First-principles data

[HSE06 hybrid DFT] beta-Si₃N₄, B-C pair (B_{Si}–C_{Si}): (+1/0) thermodynamic transition level above the valence band edge = 0.59 eV, (+1/0) thermodynamic transition level below the conduction band edge = 5.18 eV, (0/-1) thermodynamic transition level above the valence band edge = 1.41 eV, (0/-1) thermodynamic transition level below the conduction band edge = 4.37 eV, (-1/-2) thermodynamic transition level above the valence band edge = 4.43 eV, (-1/-2) thermodynamic transition level below the conduction band edge = 1.35 eV
[r2SCAN+rVV10 with HSE06 band edges] Hg(NO₃)(OH) (P2₁/c), substitutional Li on the Hg site, in equilibrium with the phases into which the crystal would decompose: formation energy with the Fermi level at midgap = 0.90 eV
[r2SCAN with independent particles and HSE06's gap, at long wavelengths] Zn₂Al₃SiAsTe₇ (Pm), gap: HSE06, wavelength: 193, thickness: 500: zero-frequency IPA refractive index n(0) = 2.82, long-wavelength birefringence in the independent-particle approximation = 0.025
[PBEsol+DMFT at 600 K with U = 5.2 eV, paramagnetic] magnesium vanadium sulfide (Mg₂V₃S₅) (C2/c), u: 5.2, double counting: following, bands: pbesol, kelvin: 600: DMFT bandgap E_g in the PM phase = 1.5 eV, largest long-lived local moment of the paramagnet along a single axis from dynamical mean-field theory = 2.92 μ_B, largest equal-time local moment along one axis in DMFT = 3.05 μ_B
[the study of a defect (r2SCAN+rVV10, against HSE06's band edges)] GaAlSb2 (P-4m2), interstitial Mg: defect formation energy (DFE) with E_F at the center of the band gap, under defect-favoring growth conditions = 1.68 eV, interstitial formation energy at mid-gap (elemental reference) = 1.13 eV
[r2SCAN+rVV10] GaPaBr6 (C2/m): calculated bandgap energy = 1.41 eV
[MACE-MPA-0 (machine-learned potential)] Cu₂ZnGeTe₄ (I4̄): mean atomic volume = 28.4 Å³/atom
[r2SCAN+rVV10] cubic ScS (100)/orthorhombic Ni₂Si (001): work per unit area to separate the interface into two free surfaces = 2.19 J m⁻², minimum interfacial distance = 2.17 Å, ΔΦ (film relative to the substrate) = -2.00 eV
[r2SCAN meta-GGA] Cs3Rb2PuF9 (P-3m1): convex hull distance ΔE_hull = 54 meV per atom, E_coh = 4.22 eV/atom, ρ_calc = 4.31 g/cm³, formation energy with SOC = -3.251 eV/atom
[r2SCAN with spin–orbit coupling] SrYCuSe₂S (Cmcm), electrons in the conduction band: absolute Seebeck coefficient S(T = 300 K) at doping level N = 1e+18 cm⁻³ = -431 μV/K, absolute Seebeck coefficient S(T = 300 K) at doping level N = 1e+19 cm⁻³ = -238 μV/K, absolute Seebeck coefficient S(T = 300 K) at doping level N = 1e+20 cm⁻³ = -83 μV/K
[r2SCAN+rVV10] Ba-Pt-Bi compound BaPtBi (P6̄m2): G-modulus = 19.9 GPa, Young's modulus = 53.6 GPa, Poisson coefficient = 0.34, ρ_calc = 9.74 g/cm³, bulk modulus (K) = 51.6 GPa, A^U = 0.77
[r2SCAN meta-GGA] La-Pd-Pt compound La₃Pd₃Pt (Imm2): stiffness coefficient c44 = 13.6 GPa, stiffness coefficient c55 = 14.5 GPa, stiffness coefficient c66 = 26.6 GPa
[r2SCAN with spin–orbit coupling] InO (I4/mmm), electrons: peak τ-scaled power factor σS²/τ at 300 K = 1.9 ×10¹⁰ W/(m K² s), peak τ-scaled power factor σS²/τ at 600 K = 5.2 ×10¹⁰ W/(m K² s), peak τ-scaled power factor σS²/τ at 900 K = 9.3 ×10¹⁰ W/(m K² s)
[r2SCAN meta-GGA] NbCo2Al3 (P4/mmm), neutral Nb-on-Al antisite (8-fold site), 24-atom cell, from the pure elements: ΔE_f = 1.07 eV
[r2SCAN meta-GGA] NiRhBe6 (Fm-3m): ρ_calc = 4.96 g/cm³, decomposition energy ΔE_d (compound minus competing phases) = 89 meV per atom, E_coh = 4.43 eV/atom, DOS(E_F) = 0.31 per eV per atom
[r2SCAN meta-GGA] CuGa₀.₅Sc₀.₅O₂ (R3̄m), substitutionally disordered alloy: ΔE_f = -2.02 eV/atom
[r2SCAN meta-GGA] Th3OsPt2 (Pnma), (203) surface: electron work function = 3.47 eV
[HSE06 hybrid DFT] delafossite CuInO₂: calculated minimum direct energy gap = 2.64 eV
[r2SCAN+rVV10] HoH₂Br (R3̄m) (remark: 4f levels left out): convex hull distance ΔE_hull = 0.0 meV per atom, ρ_calc = 6.74 g/cm³
[r2SCAN meta-GGA] calcium indium oxide (CaIn₂O₄) (Pnma): convex hull distance ΔE_hull = 0.0 meV per atom, E_coh = 4.87 eV/atom, ρ_calc = 6.30 g/cm³
[DD-r2SCANH with spin-orbit coupling] ordered InAs₀.₂₅P₀.₇₅ (Amm2): DD-r2SCANH minimum direct gap minus fundamental gap = 0.00 eV
[HSE06 hybrid DFT] ordered Ge₀.₈₇₅Si₀.₁₂₅ (P4̄m2): calculated bandgap energy = 0.88 eV
[r2SCAN meta-GGA] Cu-Au-In compound CuAuIn (Imma): stiffness coefficient c44 = 36.3 GPa, stiffness coefficient c55 = 45.9 GPa, stiffness coefficient c66 = 24.2 GPa
[MACE-MPA-0 (machine-learned potential)] nickel molybdenum fluoride (NiMoF₆) (R3̄): lowest optical-branch frequency at the BZ center (negative for an imaginary mode) = 87.37 cm^-1